Li7Sb2 (P-3m1, #164) was studied in GGA-PBE, where its magnetic moment per formula unit equals 0.00 μB.